Within HSE, a manganese-for-indium substitution (Mn_{In}) in InPS4 [I-4] is found to have a trap level Et − Ev (-/0) of 0.81 eV and a trap depth Ec − Et (-/0) of 2.69 eV.